Computed values

yttrium rhodium germanide (YRh3Ge2) (P6/mmm) | r²SCAN | field gradient Vzz (Y): 1.70 ×10²¹ V/m² | field gradient's asymmetry (Y): 0.00 | field gradient Vzz (Rh): 4.06 ×10²¹ V/m² | field gradient's asymmetry (Rh): 0.51 | field gradient Vzz (Ge): -10.4 ×10²¹ V/m² | field gradient's asymmetry (Ge): 0.00
K2GeP2 (Ibam) | r²SCAN+rVV10 | field gradient Vzz (K): 2.26 ×10²¹ V/m² | field gradient's asymmetry (K): 0.62 | quadrupole coupling size (K): 3.30 MHz | highest NQR line (K): 1.75 MHz | field gradient Vzz (Ge): -1.31 ×10²¹ V/m² | field gradient's asymmetry (Ge): 0.69